DFT results

DFT-r2SCAN predicts that Ca2Au3Zn4Al (P-4m2) has a bulk modulus of 77 GPa.